We ran r2SCAN on K2MgF4 (I4/mmm) (at 300 K) and found that its 50% thermal conductivity accumulation frequency at 100 nm grain size is 100 cm⁻¹ and its 90% thermal conductivity accumulation frequency at 100 nm grain size is 377 cm⁻¹.
We ran r2SCAN on Cs4Mg3H10 (Cmce) (at 300 K) and found that its 50% thermal conductivity accumulation frequency at 100 nm grain size is 36 cm⁻¹ and its 90% thermal conductivity accumulation frequency at 100 nm grain size is 74 cm⁻¹.
When Y4Zr3O12 (P-1) (at 300 K) is calculated with r2SCAN, the 50% thermal conductivity accumulation frequency at 100 nm grain size is 85 cm⁻¹ and the 90% thermal conductivity accumulation frequency at 100 nm grain size is 227 cm⁻¹.
When strontium yttrate (Fd-3m) (at 300 K) is calculated with r2SCAN, the 50% thermal conductivity accumulation frequency at 100 nm grain size is 75 cm⁻¹ and the 90% thermal conductivity accumulation frequency at 100 nm grain size is 196 cm⁻¹.
We ran r2SCAN+U on ZnNiGeO4 (P4122) (at 300 K) and found that its 50% thermal conductivity accumulation frequency at 100 nm grain size is 93 cm⁻¹ and its 90% thermal conductivity accumulation frequency at 100 nm grain size is 210 cm⁻¹.
When Sr3Ge2P4 (P21/c) (at 300 K) is calculated with r2SCAN+rVV10, the 50% thermal conductivity accumulation frequency at 100 nm grain size is 57 cm⁻¹ and the 90% thermal conductivity accumulation frequency at 100 nm grain size is 102 cm⁻¹.
When Rb2AgNbS4 (Fddd) (at 300 K) is calculated with r2SCAN+rVV10, the 50% thermal conductivity accumulation frequency at 100 nm grain size is 35 cm⁻¹ and the 90% thermal conductivity accumulation frequency at 100 nm grain size is 114 cm⁻¹.
When Nb2Pd3Se8 (Pbam) (at 300 K) is calculated with r2SCAN, the 50% thermal conductivity accumulation frequency at 100 nm grain size is 57 cm⁻¹ and the 90% thermal conductivity accumulation frequency at 100 nm grain size is 114 cm⁻¹.